When HF/HCOOH at 225 °C and 3000 Pa is calculated with PBE-D3 (remark: the pressure is the additive's, beside 1,000 Pa of HF), the helper saddle energy (nitride) is -0.55 eV, the share of the nitride etch rate (ER) from the helper molecule is 0.95, the saddle point energy for additive-assisted oxide etching is 0.03 eV and the base-10 logarithm of the selectivity for nitride is 4.53.